Computed values

formula	symmetry	theory	remark	result
Hf2Zr4Si3	Amm2	PET-MAD-S 1.6 (machine-learned potential)	-	unit cell volume (18 atoms) 351.7 Å³; volume per atom 19.54 Å³
Y4Pd3	I-43d	PBEsol	-	unit cell volume (28 atoms) 649.6 Å³
Rb4KPu3O12	Im-3m	r2SCAN	-	unit cell volume (40 atoms) 668.0 Å³; volume per atom 16.70 Å³
Pd5TlP3	Cmcm	r2SCAN	-	cell volume (Z = 4) 617.4 Å³
Hf3ZrPd2	P4mm	r2SCAN	-	unit-cell volume (6 atoms) 116.8 Å³
Ca3Co7Ni2B6	Cmmm	r2SCAN	-	volume of the conventional unit cell 385.9 Å³; number of atoms in the cell 36
NiAgCu5	R3m	SevenNet-l3i5 (machine-learned potential)	-	unit cell volume (hexagonal axes) 266.8 Å³; number of formula units Z 3; volume per atom 12.71 Å³
AcNiC2	P41	r2SCAN	-	volume of the conventional unit cell 238.4 Å³; number of atoms in the cell 16
ZrTi2O6	Cm	r2SCAN	-	conventional cell volume (18 atoms) 208.1 Å³
InB3N2P2	P3m1	PET-OMat-S (machine-learned potential)	-	unit cell volume 90.83 Å³; number of atoms in the cell 8; volume per atom 11.35 Å³
TiZrO4	P-4m2	PBEsol	-	unit cell volume 62.14 Å³; number of atoms in the cell 6
CuGaSe2	P63/mmc	MACE-MPA-0 (machine-learned potential)	-	volume of the unit cell (Z = 2) 187.3 Å³
RbLiSnF6	P312	PET-MAD-S 1.6 (machine-learned potential)	-	cell volume 151.1 Å³; number of formula units Z 1
Fr2AgCl6	Fm-3m	PET-MAD-S 1.6 (machine-learned potential)	-	unit cell volume (36 atoms) 1085 Å³; volume per atom 30.13 Å³
MnFeAs	F-43m	r2SCAN	doubtful	conventional cell volume (Z = 4) 174.4 Å³
molybdenum phosphide	P-6m2	PBEsol	-	unit cell volume (Z = 1) 28.33 Å³